## cubic NbCo2Cu [No. 225], +1.5% (001) biaxial strain, out-of-plane dimension fixed
r2SCAN results
softest optical mode frequency at q = 0 (negative if unstable): 198.7 1/cm

## B2Cl3I3 [Pm], at 1.5 GPa
r²SCAN+D3(BJ) results
softest optical mode frequency at q = 0 (negative if unstable): 32.03 1/cm